Eu3Ge2 [P4/mbm]; GGA-PBE; net magnetic moment: 21.29 μB per formula unit
K24Bi7BrCl48 [P-1]; HSEsol; total spin moment per formula unit: 0.00 μB
FeCo3 [P4/mmm]; r²SCAN; magnetic moment: 8.09 μB per formula unit
Zr2NbCN2 [I4/mmm]; r²SCAN; net moment: 0.00 μB/formula unit
Ti7O13 [P-1]; r2SCAN+U (remark: the magnetic order is undecided); net magnetic moment: 1.0 μB per formula unit
URh2Ge2 [P4/nmm]; PBEsol+SOC (remark: not the ground state; doubtful); magnetic moment: 1.17 μB/formula unit
β-Co2As2O7 [C2/m]; HSE (remark: other calculations of this phase find no net moment); magnetic moment per formula unit: 6.00 μB
TlPb2Te2Br [I4/mmm]; r²SCAN; magnetic moment per formula unit: 0.00 μB
LiMg6GaTe8 [F-43m]; r2SCAN+rVV10; magnetic moment per formula unit: 0.00 μB
Cs2NaNiO4 [P21/m]; r2SCAN+rVV10; net magnetic moment per formula unit: 0.00 μB
ThCr2Si2-type SmCo2Si2; GGA-PBEsol (remark: 4f moments left out); total magnetic moment per formula unit: 0.00 μB
Co9Ga8Sb2 [P-1]; r²SCAN; net moment per formula unit: 5.96 μB
TlCuPaS3 [Cmcm]; r²SCAN; total magnetic moment: 0.00 μB/formula unit
YNi9In2 [P4/mbm]; r²SCAN; total magnetic moment: 0.00 μB/formula unit
chalcopyrite AgGaS2 [I-42d]; r2SCAN+rVV10; net moment per formula unit: 0.00 μB
VMnGa [I4mm]; r²SCAN; net magnetic moment: 0.97 μB per formula unit